DFT results

1. RaBaHf2O6 (P63/mmc): hybrid DFT (HSE06) theoretical smallest direct gap 4.78 eV